First-principles data

tetragonal Ti₅NbCo₄ (P4/mmm, no. 123) by r2SCAN → unit cell volume (10 atoms) 142.0 Å³, volume per atom 14.20 Å³